Calculated properties

Formula  Space group  System  Method  Result
ordered Hf0.5Zr0.5Mn2  F-43m  uniaxially strained by -0.5% along [110]  PBEsol  minimum optical phonon frequency ω_min at the Γ point (imaginary modes negative) 132.2 cm⁻¹
VS2  R-3m  constrained to the NbS2 lattice  rVV10  minimum optical phonon frequency ω_min at the Γ point (imaginary modes negative) -109.1 cm⁻¹
Ag2CdGeS4  I-4  +1.5% biaxial strain in the (001) plane  MACE-MPA-0 (machine-learned potential)  minimum optical phonon frequency ω_min at the Γ point (imaginary modes negative) 33.12 cm⁻¹
ZrMnCoGe  F-43m  -  GAM  minimum optical phonon frequency ω_min at the Γ point (imaginary modes negative) 216.5 cm⁻¹
AgCd2BO4  I-42m  -  PET-OMat-S (machine-learned potential)  minimum optical phonon frequency ω_min at the Γ point (imaginary modes negative) 59.12 cm⁻¹
AgHg2InS4  I-42m  +2% uniaxial strain along [001]  PET-MAD-S 1.6 (machine-learned potential)  minimum optical phonon frequency ω_min at the Γ point (imaginary modes negative) 16.89 cm⁻¹
SrLaPSe  R3m  (0001) biaxial strain, ε∥ = +1.6%, ε⊥ = 0  PBEsol  minimum optical phonon frequency ω_min at the Γ point (imaginary modes negative) 91.82 cm⁻¹
MoAgNi2  I4/mmm  -  PET-OMat-S (machine-learned potential)  minimum optical phonon frequency ω_min at the Γ point (imaginary modes negative) 159.3 cm⁻¹
HfTaTiSi6  P2  -  PBEsol  minimum optical phonon frequency ω_min at the Γ point (imaginary modes negative) 99.93 cm⁻¹; dimensionless electron–phonon coupling λel-ph 0.248; mean free path of electrons at room temperature 14.93 nm
Ni2Ge  P63/mmc  -1% biaxial strain in the (0001) plane  PBEsol  minimum optical phonon frequency ω_min at the Γ point (imaginary modes negative) 94.53 cm⁻¹
Na2CdSiSe4  I-42m  -  r2SCAN  minimum optical phonon frequency ω_min at the Γ point (imaginary modes negative) 54.14 cm⁻¹; average electronic part of the relative permittivity 5.442; n∞ (orientational average) 2.333; optical birefringence (extraordinary minus ordinary) 0.310
Zn2SiO4-III  Pnma  [001], [010] shear strain component = +3%  PBEsol  minimum optical phonon frequency ω_min at the Γ point (imaginary modes negative) 65.76 cm⁻¹
CsCl-type MnRh  -  +0.8% equibiaxial strain in (110)  PBEsol  minimum optical phonon frequency ω_min at the Γ point (imaginary modes negative) 220.7 cm⁻¹
ordered In0.5Ga0.5Sb0.5P0.5  P4/nmm  constrained to the InGaSbAs lattice  r2SCAN  minimum optical phonon frequency ω_min at the Γ point (imaginary modes negative) 35.32 cm⁻¹
ordered InP0.75Sb0.25  Amm2  (100) biaxial strain, ε∥ = +1.5%, ε⊥ = 0  r2SCAN  minimum optical phonon frequency ω_min at the Γ point (imaginary modes negative) 40.55 cm⁻¹
MgZnS2  I-42d  -  r2SCAN  minimum optical phonon frequency ω_min at the Γ point (imaginary modes negative) 102.7 cm⁻¹
ordered Na0.5Li1.5Te  P-4m2  -  PBEsol  minimum optical phonon frequency ω_min at the Γ point (imaginary modes negative) 68.06 cm⁻¹; average electronic part of the relative permittivity 4.847; n∞ (orientational average) 2.202; optical birefringence (extraordinary minus ordinary) -0.003
GaBiS2  P2/c  -  PET-OMat-S (machine-learned potential)  minimum optical phonon frequency ω_min at the Γ point (imaginary modes negative) 33.44 cm⁻¹
V2Fe  P-3m1  -  SevenNet-l3i5 (machine-learned potential)  minimum optical phonon frequency ω_min at the Γ point (imaginary modes negative) 126.7 cm⁻¹
ordered Sn0.25Ge0.625Si0.125  P3m1  -  r2SCAN  minimum optical phonon frequency ω_min at the Γ point (imaginary modes negative) 44.02 cm⁻¹
Cs2HgF5  P4/mmm  -  LDA  minimum optical phonon frequency ω_min at the Γ point (imaginary modes negative) 48.19 cm⁻¹
CdHg2Be2Te5  R3m  -  r2SCAN  minimum optical phonon frequency ω_min at the Γ point (imaginary modes negative) 14.89 cm⁻¹
Y2LuAlO6  R-3  -  r2SCAN  minimum optical phonon frequency ω_min at the Γ point (imaginary modes negative) 136.4 cm⁻¹; average κL at room temperature 5.553 W/m-K; lattice thermal conductivity κ⊥ (normal to c) at room temperature 5.931 W/m-K; κL along the c axis at room temperature 4.798 W/m-K; mean κ_lat of the monoisotopic crystal at room temperature 5.554 W/m-K
Zr4Nb3  I4/mmm  -  PBEsol  minimum optical phonon frequency ω_min at the Γ point (imaginary modes negative) 52.35 cm⁻¹